tetragonal Fr₂PdF₅ (P4/mmm, tetragonal), -0.5% equibiaxial strain in (001) by r²SCAN -> out-of-plane strain normal to (001) 0.165 %
In4As2PSb (I-4), -1% biaxial strain in the (001) plane by r²SCAN -> out-of-plane strain normal to (001) 1.071 %
tetragonal Na₂HgSe₂ (I4/mmm, tetragonal), +0.8% equibiaxial strain in (001) by r²SCAN -> out-of-plane strain normal to (001) -0.135 %
tetragonal Mn₄CoAl₅ (P4/mmm, tetragonal), +0.5% equibiaxial strain in (001) by r²SCAN -> out-of-plane strain normal to (001) -0.634 %
Hf2TiRu (P4/mmm), +0.75% biaxial strain in the (001) plane by r²SCAN -> out-of-plane strain normal to (001) -0.772 %